{"compound": "DyBi2O4Cl", "space_group": "P4/mmm", "method": "r2SCAN + spin-orbit coupling", "Seebeck coefficient Sa of the undoped material at 900 K [μV K⁻¹]": -644, "thermopower S (undoped, c direction, 900 K) [μV K⁻¹]": -519}
{"compound": "alpha-Bi₂Te₃", "method": "r2SCAN + spin-orbit coupling", "remark": "The undoped crystal's own electrons and holes change the coefficient by 10 μV/K or more up to 10¹⁹ per cm³ at 300 K, up to 10²⁰ at 600 K and up to 10²⁰ at 900 K, and the second set's often at heavier doping and lower temperature too. Those values hang on the gap, and on giving electrons and holes the same relaxation time. r2SCAN usually makes a gap too narrow. HSE06 gives these bands a gap of 0.09 eV", "Seebeck coefficient Sa of the undoped material at 600 K [μV K⁻¹]": -9, "thermopower S (undoped, c direction, 300 K) [μV K⁻¹]": 256, "thermopower S (undoped, c direction, 600 K) [μV K⁻¹]": 204, "thermopower S (undoped, c direction, 900 K) [μV K⁻¹]": 171}
{"compound": "CaYCuSe₃", "space_group": "#63", "method": "HSE06 + spin-orbit coupling", "Seebeck coefficient Sa of the undoped material at 900 K [μV K⁻¹]": -573, "Seebeck coefficient along b at zero doping and T = 900 K [μV K⁻¹]": -262, "thermopower S (undoped, c direction, 900 K) [μV K⁻¹]": 416}
{"compound": "GeSe₂", "space_group": "#72", "method": "HSE06 + spin-orbit coupling", "Seebeck coefficient at zero doping and T = 900 K [μV K⁻¹]": -480}
{"compound": "Cs₂Te₅", "space_group": "#63", "method": "r2SCAN + spin-orbit coupling", "remark": "The undoped crystal's own electrons and holes change the coefficient by 10 μV/K or more up to 10¹⁸ per cm³ at 600 K and up to 10¹⁹ at 900 K, and the second set's often at heavier doping and lower temperature too. Those values, of which some even have their sign reversed, hang on the gap, and on giving electrons and holes the same relaxation time. r2SCAN usually makes a gap too narrow. HSE06 gives these bands a gap of 0.83 eV", "Seebeck coefficient Sa of the undoped material at 300 K [μV K⁻¹]": 846, "Seebeck coefficient Sa of the undoped material at 600 K [μV K⁻¹]": 448, "Seebeck coefficient Sa of the undoped material at 900 K [μV K⁻¹]": 296, "Seebeck coefficient along b at zero doping and T = 300 K [μV K⁻¹]": -771, "Seebeck coefficient along b at zero doping and T = 600 K [μV K⁻¹]": -462, "Seebeck coefficient along b at zero doping and T = 900 K [μV K⁻¹]": -354}
{"compound": "ordered Sn₀.₇₅Ge₀.₂₅Te", "space_group": "#160", "method": "r2SCAN + spin-orbit coupling", "remark": "The undoped crystal's own electrons and holes change the coefficient by 10 μV/K or more up to 10¹⁸ per cm³ at 300 K, up to 10¹⁹ at 600 K and up to 10¹⁹ at 900 K, and the second set's often at heavier doping and lower temperature too. Those values hang on the gap, and on giving electrons and holes the same relaxation time. r2SCAN usually makes a gap too narrow. HSE06 gives these bands a gap of 0.17 eV", "Seebeck coefficient at zero doping and T = 300 K [μV K⁻¹]": 67, "Seebeck coefficient at zero doping and T = 600 K [μV K⁻¹]": 95, "Seebeck coefficient at zero doping and T = 900 K [μV K⁻¹]": 105}
{"compound": "Al₂GeTe", "space_group": "#122", "method": "r2SCAN + spin-orbit coupling", "Seebeck coefficient Sa of the undoped material at 600 K [μV K⁻¹]": -209, "Seebeck coefficient Sa of the undoped material at 900 K [μV K⁻¹]": -150, "thermopower S (undoped, c direction, 900 K) [μV K⁻¹]": 4}
{"compound": "ErAgGe", "space_group": "P-62m", "method": "r2SCAN + spin-orbit coupling", "remark": "The undoped crystal's own electrons and holes change the coefficient by 10 μV/K or more up to 10²⁰ per cm³ at 300 K, up to 10²¹ at 600 K and up to 10²¹ at 900 K, and the second set's often at heavier doping and lower temperature too. Those values, of which some even have their sign reversed, hang on the overlap, and on giving electrons and holes the same relaxation time. r2SCAN can close a real gap. In the DFT code and without spin-orbit coupling, HSE06 gives these bands no gap", "Seebeck coefficient at zero doping and T = 300 K [μV K⁻¹]": -17, "Seebeck coefficient at zero doping and T = 600 K [μV K⁻¹]": -15, "Seebeck coefficient at zero doping and T = 900 K [μV K⁻¹]": -8}